| formula | symmetry | method | result |
|---|---|---|---|
| BaAuF6 | C2/m | DFT (r2SCAN) | magnetic ordering temperature in the mean-field approximation 2.7 K; Θ_CW -0.94 K; spin wave (SW) bandwidth W_SW 2.0 meV |
| Sr2Cu3O5 | Immm | DFT (r2SCAN) | magnetic ordering temperature in the mean-field approximation 381 K; Θ_CW -227 K; spin wave (SW) bandwidth W_SW 428 meV; maximum magnon propagation speed 160 km/s |
| La3MnAlS7 | P63 | DFT (r2SCAN) | magnetic ordering temperature in the mean-field approximation 398 K; Θ_CW -401 K; lowest magnon velocity 1.3 km/s |
| PdGaF5 | Immm | DFT (r2SCAN) | magnetic ordering temperature in the mean-field approximation 159 K; Θ_CW -192 K |
| Sc3Co3Zn8 | Immm | DFT (r2SCAN) | magnetic ordering temperature in the mean-field approximation 1150 K; Θ_CW 1140 K; spin wave (SW) bandwidth W_SW 797 meV |
| MnNi2Ge3 | Cmmm | DFT (r2SCAN) | magnetic ordering temperature in the mean-field approximation 1050 K; Θ_CW -240 K; spin wave (SW) bandwidth W_SW 293 meV |